First-principles data

[optB88-vdW] ZnBi2 in P-3m1, +5.4% [1-100]/[0001] shear strain (remark: doubtful: the cells may differ in a second way, such as a distortion that only some of them made, so their differences needn't come from the stated change): density of states within about 0.2 eV of the Fermi level = 0.426 states/eV per atom